MS-PBEl gives BaSr3AsGe3 (Pmm2) (remark: doubtful: it includes the strain energy of another functional's geometry) a heat of formation of -0.7 eV atom⁻¹.